First-principles data

orthorhombic Na<sub>3</sub>MnAs<sub>2</sub> (sodium manganese arsenide) (space group Ibam) by r2SCAN -> elastic constant (C11) 21.0 GPa, elastic constant (C12) 24.8 GPa, elastic constant (C13) 11.8 GPa, elastic constant (C22) 46.7 GPa, elastic constant (C23) 22.4 GPa, elastic constant (C33) 48.5 GPa
alpha-NaOH (space group Cmcm) by r2SCAN+rVV10 -> energy above hull 12 meV/atom, cohesive energy 3.56 eV/atom, density 2.17 g/cm³ [measured: cohesive energy = 3.4539 eV per atom (enthalpy of atomisation at 298.15 K), density = 2.03 g/cm³]
rhombohedral PtAu<sub>2</sub> intermetallic (space group R-3m) by r2SCAN -> electrons per atom (filled shells, Pt 5d) 9.1, band centre from the Fermi level (filled shells, Pt 5d) -2.74 eV, electrons per atom (filled shells, Au 5d) 9.7, band centre from the Fermi level (filled shells, Au 5d) -4.26 eV
orthorhombic VNi<sub>5</sub>Ir<sub>6</sub> intermetallic (space group Immm) by r2SCAN -> plasma frequency 4.14 eV, rms Fermi velocity 2.99 ×10⁵ m/s, resistivity times mean free path 9.48 ×10⁻¹⁶ Ω m², lowest plasma frequency 3.90 eV, highest plasma frequency 4.52 eV, resistivity times mean free path along best axis 8.09 ×10⁻¹⁶ Ω m²
tetragonal TaVRu intermetallic (space group I4mm) by r2SCAN + spin-orbit coupling -> orbital moments (spins along c, Ta) -0.001 μB, orbital moments (spins along c, V) -0.020 μB, orbital moments (spins along c, Ru) 0.006 μB, orbital moments (spins along a, V) -0.019 μB, orbital moments (spins along a, Ru) 0.008 μB
SrMn3Ge2 (space group P63/mmc) by r2SCAN -> states at the Fermi level 0.34 per eV per atom
SrCaMo2O8 (space group I-4) by HSE06+BSE -> binding energy of the lowest direct exciton 1.628 eV, energy of the lowest bright exciton 3.807 eV, reflectance at 589 nm 12.11 %, refractive index at 589 nm 2.067
Y5Fe2Ag2 (space group Cmce) by r2SCAN -> nearest neighbours (Fe–Fe) 2.22 Å, nearest neighbours (Y–Fe) 2.98 Å, nearest neighbours (Y–Ag) 3.02 Å
C15H11FN2O3S (space group P-1) by r2SCAN+rVV10 -> hole mass (at 2° from b) 9.8 m_e
monoclinic MnAl<sub>2</sub>I<sub>2</sub>Br<sub>6</sub> (space group C2/m) by r2SCAN+U+rVV10 -> formation energy -1.12 eV/atom
Ba2Pd6BAs (space group R-3m) by r2SCAN (remark: metallic, and in good metals electrons carry most of the heat) -> bulk over shear modulus 3.77, longitudinal sound speed 3.91 km/s, transverse sound speed 1.73 km/s, mean sound speed 1.95 km/s, Debye temperature 216 K, minimum lattice thermal conductivity 0.56 W/(m K)
orthorhombic YMnS<sub>3</sub> (yttrium manganese sulfide) (space group Pnma) by r2SCAN -> mean phonon frequency (Y) 131 cm-1, mean phonon frequency (Mn) 183 cm-1, mean phonon frequency (S) 229 cm-1
YAuSi (space group P-62m) by LDA (VWN) -> theoretical band gap 0.00 eV
Ag2CdSiS4 (space group I-42m) by r2SCAN -> electron Frohlich coupling 0.589, electron polaron binding 19 meV, electron polaron mass 0.24 m_e, hole Frohlich coupling 1.42, hole polaron binding 46 meV, hole polaron mass 1.7 m_e
NiCu4Al5 (space group P4/mmm) by PBEsol -> lowest optical phonon at the zone centre (negative if imaginary) 83.11 cm⁻¹
LuScMn4C4 (space group F222), +2.4% biaxial strain in the (001) plane by r2SCAN+SOC -> theoretical band gap 0.00 eV
monoclinic BeSiAsP (space group Cc) by r2SCAN -> electron density of states mass 1.2 m_e, effective density of conduction states at 300 K 3.3e+19 per cm³, distance to the next conduction band 0.00 eV, hole mass 0.41 m_e, hole density of states mass 0.90 m_e, effective density of valence states at 300 K 2.1e+19 per cm³
NaGaIn2I6 (space group R-3) by PBEsol -> electron effective mass 1.28 m_e
HZO (space group Pc), lanthanum-lanthanum pair (La<sub>Hf</sub>–La<sub>Hf</sub>), ordered mixed crystal by HSE06 (remark: the host may rearrange around La_Hf–La_Hf(+2); the host may rearrange around La_Hf–La_Hf(0); La_Hf–La_Hf can rearrange into a lower defect) -> transition level above valence band (+2/0) 0.54 eV, transition level below conduction band (+2/0) 5.05 eV
amorphous Zn47In39Sn14 oxide by r2SCAN with HSE06's shift (remark: a learned potential made the glass) -> refractive index at 633 nm 2.126
Ag7VF12 (space group R-3) by r2SCAN -> elastic constant (C15) -0.3 GPa
tetragonal Nb<sub>4</sub>N<sub>5</sub> (niobium nitride) (space group I4/m), Si in dilute solid solution by r2SCAN (remark: it replaces Nb; with a chemical potential of -2.73 eV for the replaced atom) -> heat of solution from its element -0.09 eV
Zn(BF4)2 (space group C2/c) by r2SCAN+rVV10 -> rms displacement along one axis at 0 K (Zn) 0.054 Å, rms displacement along one axis at 0 K (B) 0.062 Å, rms displacement along one axis at 0 K (F) 0.071 Å
cubic RuP<sub>3</sub> (ruthenium phosphide) (space group Im-3) by r2SCAN -> volume 16.2 Å³/atom